Calculated properties

Within PBEsol, TaMo2 (space group Cmcm) is found to have a cell volume V of 192.2 Å³, a number of atoms in the cell of 12 and a volume per atom of 16.02 Å³.
Lu₂BiScS₆ (space group C2/m, no. 12) was studied in r2SCAN+rVV10, where its unit cell volume equals 962.4 Å³ and its number of atoms in the cell equals 40.